DFT results

With DFT-r2SCAN, we obtain for ZnAl2(SeO3)4 (Pc) a shear modulus of elasticity of 36.9 GPa, a Young's modulus E of 94.0 GPa, a Poisson ratio (ν) of 0.27, a density of 4.22 g/cm3, a bulk modulus B of 68.7 GPa and an AU of 0.36.

Calculations on Ba6Sr3Mg (P21/m) with DFT-r2SCAN yield a shear modulus of elasticity of 5.8 GPa, a Young's modulus E of 14.5 GPa, a Poisson ratio (ν) of 0.26, a density of 3.21 g/cm3, a bulk modulus B of 10.1 GPa and an AU of 0.47.

With DFT-r2SCAN, we obtain for LaNi4Pt (Cmmm) a shear modulus of elasticity of 68.5 GPa, a Young's modulus E of 180 GPa, a Poisson ratio (ν) of 0.31, a density of 10.6 g/cm3, a bulk modulus B of 157 GPa and an AU of 0.15.

Calculations on ZnIn2Se4 (I-4) with r²SCAN+rVV10 yield a shear modulus of elasticity of 20 GPa and a Young's modulus E of 51 GPa.

With DFT-r2SCAN, we obtain for La3Pt4Si4 (Immm) a shear modulus of elasticity of 44.3 GPa, a Young's modulus E of 119 GPa, a Poisson ratio (ν) of 0.34, a density of 9.68 g/cm3, a bulk modulus B of 123 GPa and an AU of 0.27.

With DFT-r2SCAN, we obtain for NiPd4In5 (P4/mmm) a shear modulus of elasticity of 36.0 GPa, a Young's modulus E of 99.1 GPa, a Poisson ratio (ν) of 0.38, a density of 10.4 g/cm3, a bulk modulus B of 135 GPa and an AU of 2.1.

Calculations on W2CoIr5 (Amm2) with DFT-r2SCAN yield a shear modulus of elasticity of 184 GPa, a Young's modulus E of 470 GPa, a Poisson ratio (ν) of 0.27, a density of 20.4 g/cm3, a bulk modulus B of 347 GPa and an AU of 0.09.

Calculations on SrZnIn2 (Cmcm) with DFT-r2SCAN yield a shear modulus of elasticity of 27.7 GPa, a Young's modulus E of 68.8 GPa, a Poisson ratio (ν) of 0.24, a density of 5.99 g/cm3, a bulk modulus B of 43.4 GPa and an AU of 0.35.

With r²SCAN+rVV10, we obtain for Cs4Sr3Br10 (I4/mmm) a shear modulus of elasticity of 7.8 GPa, a Young's modulus E of 20.3 GPa, a Poisson ratio (ν) of 0.31, a density of 3.68 g/cm3, a bulk modulus B of 17.6 GPa and an AU of 3.6.

Calculations on CoRh6Zn (C2/m) with DFT-r2SCAN yield a shear modulus of elasticity of 117 GPa, a Young's modulus E of 303 GPa, a Poisson ratio (ν) of 0.29, a density of 11.5 g/cm3, a bulk modulus B of 243 GPa and an AU of 0.52.

With DFT-r2SCAN, we obtain for MgTiRuIr (F-43m) a shear modulus of elasticity of 91.3 GPa, a Young's modulus E of 238 GPa, a Poisson ratio (ν) of 0.30, a density of 10.4 g/cm3, a bulk modulus B of 198 GPa and an AU of 0.00.

Calculations on Ba5Bi6O18 (P321) with DFT-r2SCAN yield a shear modulus of elasticity of 59 GPa and a Young's modulus E of 152 GPa.

With r²SCAN+U, we obtain for La5CoRe3O16 (P-1) a shear modulus of elasticity of 59.8 GPa, a Young's modulus E of 159 GPa, a Poisson ratio (ν) of 0.33, a density of 8.05 g/cm3, a bulk modulus B of 150 GPa and an AU of 0.31.

Calculations on ScPd (Pm-3m) with DFT-r2SCAN yield a shear modulus of elasticity of 40 GPa and a Young's modulus E of 109 GPa.

Calculations on In3GaO6 (R-3) with r²SCAN+rVV10 yield a shear modulus of elasticity of 72 GPa and a Young's modulus E of 190 GPa.

With DFT-r2SCAN, we obtain for RhGe2 (C2/m) a shear modulus of elasticity of 70.7 GPa, a Young's modulus E of 182 GPa, a Poisson ratio (ν) of 0.28, a density of 8.48 g/cm3, a bulk modulus B of 138 GPa and an AU of 0.68.